Simulation summary

TiSi3C4 (P-4m2); PET-OMat-S (machine-learned potential); unit cell volume: 89.55 Å³; number of formula units Z: 1; volume per atom: 11.19 Å³
Sc4Co3In (No. 123); r2SCAN; conventional cell volume (8 atoms): 138.8 Å³
magnetite (Fe3O4); LDA; volume of the conventional unit cell: 534.2 Å³; number of formula units Z: 8
Fe2RhNi (P4/mmm); PBE; cell volume: 100.4 Å³; number of formula units Z: 2
V4CrMn (No. 123); PBEsol; volume of the unit cell: 72.94 Å³; number of atoms in the cell: 6
AgPbCu15Zn7Sn8S32 (No. 1); r²SCANh; volume of the unit cell (64 atoms): 1304 Å³; volume per atom: 20.37 Å³
Sr2AlSbO6 (Fm-3m); HSE06; conventional cell volume: 467.2 Å³; number of formula units Z: 4
CdZn2O3 (No. 36); r2SCAN; cell volume V: 314.4 Å³; number of atoms in the cell: 24
MoNiSi4 (C2/m); PBE; conventional cell volume: 175.4 Å³; number of atoms in the cell: 12; volume per atom: 14.62 Å³
V6CN (No. 6); r2SCAN; cell volume V: 90.96 Å³; number of atoms in the cell: 8
WRe2S2Se4 (No. 8); r²SCAN+D3(BJ); unit cell volume (Z = 2): 354.8 Å³
D022 TaAl3; PW91; cell volume V (8 atoms): 127.9 Å³